With r²SCAN, we obtain for CaC₆ (R3̄m, No. 166) a maximum phonon energy of 190 meV.